hybrid DFT (HSE06) run on InBr2F (Immm) finished: calculated least direct gap = 3.93 eV, calculated band gap with spin-orbit coupling = 3.62 eV
r2SCAN shifted to the HSE06 gap run on monoclinic Ba₂MgSi₂O₇ finished: refractive index at long wavelengths = 1.68, electronic permittivity = 2.82, refractive index at 589 nm = 1.69, birefringence at long wavelengths = 0.020, birefringence at 589 nm = 0.021, Abbe number = 62